DFT results

orthorhombic Cs2SnBr3I3 (Fmm2) by PET-OMAD-S (machine-learned potential) → cell volume V 1415 Å³, number of atoms in the cell 36
rhombohedral SnSe2 (tin(IV) selenide) (R-3m) by r²SCAN+rVV10 → cell volume V (hexagonal axes) 241.0 Å³, number of formula units Z 3
monoclinic Mg2SnSiN4 (Pc) by DFT-PBEsol → cell volume V 195.5 Å³, number of formula units Z 2, volume per atom 12.22 Å³
FePSe (P21/c) by hybrid DFT (HSE06) → cell volume V 169.4 Å³, number of formula units Z 4
tetragonal Ca2La2Ir (P4/mmm) by DFT (r2SCAN) → cell volume V (Z = 1) 185.3 Å³, volume per atom 37.05 Å³
jamesonite Pb4FeSb6S14 by r²SCAN0 → cell volume V (50 atoms) 1254 Å³
CsRbAu2S4 (P4/m) by r²SCAN+rVV10 → cell volume V (8 atoms) 217.8 Å³
2H-SnS2 (P-3m1) by PBE+D3(BJ) → cell volume V (Z = 1) 67.55 Å³, volume per atom 22.52 Å³